Simulation summary

| Compound | Space group | System | Theory | Result | measured |
|---|---|---|---|---|---|
| rhombohedral K1 Te2 Zr1(0001) slab | R-3m | - | r2SCAN+rVV10 | workfunction 2.0 eV | - |
| orthorhombic Cu1 Tb1 Zn1 | Pnma | - | DFT (PBE) | signed distance to the hull of all other phases (positive above) -2 meV/atom | - |
| Rb2NiAs2 | Pnma | - | DFT (r2SCAN) | crystal density 4.17 g/cm^3; signed distance to the hull of all other phases (positive above) 12 meV/atom; cohesive energy per atom 2.88 eV/atom | - |
| Ba2TbSbO6 | Fm-3m | - | hybrid DFT (HSE06) | crystal density 7.19 g/cm^3; signed distance to the hull of all other phases (positive above) -90 meV/atom | - |
| tetragonal As2 Ca1 Ni2 | P4/nmm | - | DFT (r2SCAN) | crystal density 6.31 g/cm^3; signed distance to the hull of all other phases (positive above) 9 meV/atom; cohesive energy per atom 4.14 eV/atom; electronic density of states at the Fermi level N(E_F) 0.57 per eV per atom | - |
| trigonal Al1 Ga3 In2 N6 | P3m1 | neutral gallium monovacancy (site 1 of 3), 36-atom simulation cell, with respect to the elemental phases | r2SCAN+D4 | defect formation enthalpy ΔH_f 7.7 eV | - |
| cubic Pt1 Si1 W1 | F-43m | - | DFT (PBEsol) | mean atomic volume 17 Å^3/atom | - |
| rhombohedral ordered Mg0.5Zn0.5O | R-3m | - | r2SCAN+D3(BJ) | mean atomic volume 9 Å^3/atom | - |
| trigonal C1 N1 Nb1 Zr1 | P3m1 | - | DFT (r2SCAN) | electrical resistivity at 300 K 24 micro-ohm cm | - |
| fcc Ir | Fm-3m | +3.6% uniaxial strain along [001] | PBEsol+SOC | DOS within ~0.2 eV of E_F 0.956 states/eV per atom; mean carrier speed at the Fermi energy 7.097 10⁵ m/s; strain energy 26.02 meV/atom; σ (uniaxial, tension positive) 16.39 GPa | - |
| rhombohedral Au1 Cl2 Cs1 | R-3m | - | r2SCAN+rVV10 | formation energy per atom -1.3 eV/atom | - |
| Mg1 O1 | - | [001]–[110] shear strain: +3% | DFT (r2SCAN) | theoretical band gap E_g 5.6 eV | unstrained Mg1 O1 (Fm-3m): band gap = 7.77 eV |
| rutile-type IrO2 | - | -2.4% (001) biaxial strain | DFT (PBEsol) | electrical resistivity at 300 K 7 micro-ohm cm | unstrained IrO2 (rutile, P42/mnm): resistivity = 49 μΩ cm (300 K) |
| cubic Be4 Co1 Fe1 | F-43m | - | DFT (r2SCAN) | maximum local moment m_max 2.78 Bohr magnetons; magnetization 0.95 T; absolute spin polarisation at the Fermi level 39 %; ferromagnetic stabilization energy relative to the lowest competing magnetic order 71 meV per magnetic atom | - |
| trigonal Ge5 Si1 | P3m1 | +1.5% (11-20) biaxial strain | rev-vdW-DF2 | mean atomic volume 24 Å^3/atom | - |
| orthorhombic Ag1 Mg1 Zn1 | Cmcm | - | DFT (LDA) | mean atomic volume 17 Å^3/atom | - |